DFT results

1. Gd3CuO6 (P-1, #2): DFT (r2SCAN) heat of formation -3.0 eV per atom
2. tetragonal Tl3PbBr5: r2SCAN+rVV10 shifted to the HSE06 gap ordinary-ray index of refraction at a wavelength of 589 nm 2.44, refractive index at 589 nm for light polarized along c 2.47